{"formula": "NiSSe", "sg": "F-43m", "xc": "r2SCAN+rVV10", "orientationally averaged coefficient of linear thermal expansion α_L at 300 K from fully quasiharmonic r²SCAN calculations [ppm/K]": 4.5, "proportion of the positive part of the thermal expansion coefficient α at 300 K cancelled by phonons with Grüneisen parameter γ < 0, from r2SCAN with van der Waals corrections [%]": 3}
{"formula": "Ba2NiWO6", "sg": "Fm-3m", "xc": "r²SCAN", "orientationally averaged coefficient of linear thermal expansion α_L at 300 K from fully quasiharmonic r²SCAN calculations [ppm/K]": 11.1, "absolute ratio of negative- to positive-Grüneisen mode contributions to thermal expansion at 300 K, calculated with r²SCAN [%]": 0.00}